crystal	symmetry	functional	result
Cs2CeBr5	Pnma	r2SCAN+U	centroid of the occupied Br 4p PDOS (E_VBM = 0) -1.98 eV
BaErAgS3	C2/m	DFT (r2SCAN)	centroid of the occupied S 3p PDOS (E_VBM = 0) -2.55 eV